With r2SCAN, we obtain for Y₂TiMoO₈ (I4̄, tetragonal) (remark: signs depend on the cell's orientation) a NLO coefficient d14 of 5.82 pm/V and a NLO coefficient d31 of 2.46 pm/V.
Calculations on SrZnSnF₆ (P312, trigonal) with r2SCAN (remark: signs depend on the cell's orientation) yield a NLO coefficient d22 of -0.57 pm/V.
Calculations on Pr₄O₄Se₃ (Amm2, orthorhombic) with r2SCAN (remark: signs depend on the cell's orientation) yield a NLO coefficient d31 of -40.9 pm/V, a NLO coefficient d33 of -2.38 pm/V and a NLO coefficient d32 of -0.02 pm/V.
Calculations on CaMgSnF₆ (P312, trigonal) with r2SCAN (remark: signs depend on the cell's orientation) yield a NLO coefficient d22 of -0.56 pm/V.
With r2SCAN, we obtain for cubic Na3SbSe4 (I-43m) (remark: signs depend on the cell's orientation) a NLO coefficient d14 of 33.2 pm/V.
Calculations on SrCaZnP₂ (Cmc2₁, orthorhombic) with r2SCAN (remark: signs depend on the cell's orientation) yield a NLO coefficient d32 of 21.2 pm/V, a NLO coefficient d31 of 10.8 pm/V and a NLO coefficient d33 of -3.68 pm/V.
Calculations on In₄Sn₃O₁₂ (P1, triclinic) with r2SCAN (remark: signs depend on the cell's orientation) yield a NLO coefficient d22 of 1.37 pm/V, a NLO coefficient d12 of 1.01 pm/V, a NLO coefficient d33 of 0.55 pm/V, a NLO coefficient d14 of -0.32 pm/V, a NLO coefficient d31 of 0.20 pm/V and a NLO coefficient d16 of 0.17 pm/V.
With r2SCAN, we obtain for Ba4SbPO (I4mm) (remark: signs depend on the cell's orientation) a NLO coefficient d33 of 34.0 pm/V and a NLO coefficient d31 of -15.4 pm/V.
Calculations on ZnTiSb2O6 (P1) with r2SCAN (remark: signs depend on the cell's orientation) yield a NLO coefficient d13 of -1.05 pm/V, a NLO coefficient d12 of 1.02 pm/V, a NLO coefficient d14 of 0.07 pm/V and a NLO coefficient d23 of -0.06 pm/V.
With r2SCAN, we obtain for Zr₃Pd₄Bi₄ (I4̄2m, tetragonal) (remark: signs depend on the cell's orientation) a NLO coefficient d14 of -441 pm/V.
With r2SCAN, we obtain for Tl₃NbSe₄ (I4̄3m, cubic) (remark: signs depend on the cell's orientation) a NLO coefficient d14 of 18.3 pm/V.
Calculations on Pb3Ga3Ge2SbO14 (P321) with r2SCAN (remark: signs depend on the cell's orientation) yield a NLO coefficient d11 of -4.19 pm/V.